Computed values

According to BLYP+D3(BJ), hexagonal Na3Sb [P63/mmc] has an average electron effective mass of 0.10 mₑ. At the GFN1-xTB (tight binding) level, SnGeSi4N8 [No. 6] shows an average electron effective mass of 0.99 mₑ.